{"formula": "Li2IrSb", "sg": "F-43m", "xc": "r2SCAN meta-GGA", "electron-phonon coupling parameter": 0.669, "electron mean free path at room temperature [nm]": 5.636}